trigonal ZnSnSeTe (P3m1) by LDA → conventional cell volume 222.0 Å³, number of formula units Z 2
tetragonal SrMnBiH (P4/nmm) by HSE06 → cell volume 185.0 Å³, number of atoms in the cell 8, volume per atom 23.13 Å³
monoclinic In2Te3 (indium(III) telluride) (Cc) by r2SCAN+rVV10 → unit cell volume (20 atoms) 722.8 Å³
monoclinic Re3MoSb2S4 (Pm) by PBE → unit cell volume 187.9 Å³, number of formula units Z 1, volume per atom 18.79 Å³
Nb3Ru4Cu (I4/mmm) by PET-MAD-S 1.6 (machine-learned potential) → cell volume V (Z = 2) 242.4 Å³
hexagonal Pd3B (P6322) by r2SCAN → cell volume V (Z = 2) 106.2 Å³
cubic AlPdNiIn (F-43m) by PBEsol → conventional cell volume (Z = 4) 234.1 Å³
rhombohedral La2GaScO6 (R-3) by MACE-MPA-0 (machine-learned potential) → volume of the unit cell (hexagonal axes) 383.1 Å³, number of formula units Z 3